[DFT (PBEsol)] Pt5Te4 [P2_1/c, monoclinic]: volume of the conventional unit cell (18 atoms) = 383.7 Å³
[r²SCAN+rVV10] InPuOTe2 [P4/nmm]: volume of the conventional unit cell = 261.1 Å³, number of atoms in the cell = 10
[r²SCAN+rVV10] Ce4Te3S4 [C2/m, monoclinic]: volume of the conventional unit cell (22 atoms) = 683.1 Å³
[r2SCAN meta-GGA] Th6BSe3S2 [C2/m, monoclinic]: volume of the conventional unit cell (24 atoms) = 595.9 Å³
[DFT (PBEsol)] Pt4Ni2Pd3 [Immm, orthorhombic]: volume of the conventional unit cell = 251.3 Å³, number of formula units Z = 2
[SevenNet-0 (machine-learned potential)] La3Zn2Hg4 [C2/m, monoclinic]: volume of the conventional unit cell (Z = 2) = 468.5 Å³, volume per atom = 26.03 Å³
[DFT (PBEsol)] SrCaCu4O6 [Pmm2, orthorhombic]: volume of the conventional unit cell = 150.4 Å³, number of atoms in the cell = 12, volume per atom = 12.54 Å³
[MEAM (force field)] MnNi7 [Fm-3m, cubic]: volume of the conventional unit cell = 355.1 Å³, number of formula units Z = 4
[r2SCAN meta-GGA] Pd2I3Br [P-1, triclinic]: volume of the conventional unit cell = 392.9 Å³, number of formula units Z = 2
[PET-OMAD-S (machine-learned potential)] ordered In2S0.5Se0.5 [C2/m, monoclinic]: volume of the conventional unit cell = 306.9 Å³, number of atoms in the cell = 12, volume per atom = 25.57 Å³
[MACE-MPA-0 (machine-learned potential)] SnBi2Sb [C2/m, monoclinic]: volume of the conventional unit cell = 257.2 Å³, number of atoms in the cell = 8
[SevenNet-l3i5+D3(BJ) (machine-learned potential)] CCl2F2 [Fdd2, orthorhombic] (remark: doubtful: it relaxed to a cell whose proportions differ from the given one's by over 8%): volume of the conventional unit cell (Z = 8) = 826.7 Å³
[DFT (PBE)] InLiMoO4 [Cm, monoclinic]: volume of the conventional unit cell (28 atoms) = 548.2 Å³, volume per atom = 19.58 Å³
[r2SCAN meta-GGA] HfZr5Ti2 [Immm]: volume of the conventional unit cell = 348.6 Å³, number of formula units Z = 2
[DFT (PBEsol)] Sc8Ag4LiMg2Cu [Imm2]: volume of the conventional unit cell (32 atoms) = 632.1 Å³, volume per atom = 19.75 Å³
[r2SCAN meta-GGA] Y2Ti4Cu3N3 [C2/c, monoclinic]: volume of the conventional unit cell = 659.5 Å³, number of atoms in the cell = 48
[DFT (PBE)] Ag2PdCl4 [Cmce]: volume of the conventional unit cell = 696.1 Å³, number of atoms in the cell = 28
[PET-MAD-S 1.6 (machine-learned potential)] Mg5Zn3O8 [I4/mmm, tetragonal]: volume of the conventional unit cell = 302.9 Å³, number of formula units Z = 2
[r2SCAN meta-GGA] Ta4ZnTlC2 [P-6m2, hexagonal]: volume of the conventional unit cell = 120.6 Å³, number of atoms in the cell = 8, volume per atom = 15.07 Å³
[r²SCAN+D3(BJ)] SnSeTe [P-3m1, trigonal]: volume of the conventional unit cell (6 atoms) = 173.2 Å³
[DFT (PBEsol)] CoPtBr6 [R-3]: volume of the conventional unit cell (hexagonal axes) = 567.0 Å³, number of formula units Z = 3
[r2SCAN meta-GGA] TlGaSiO4 [P31c, trigonal]: volume of the conventional unit cell = 215.6 Å³, number of formula units Z = 2, volume per atom = 15.40 Å³
[DFT (PBEsol)] Fr6S2IBr [P-6m2]: volume of the conventional unit cell (10 atoms) = 520.8 Å³
[r2SCAN meta-GGA] CuPtO2 [Pmmm]: volume of the conventional unit cell (4 atoms) = 47.64 Å³, volume per atom = 11.91 Å³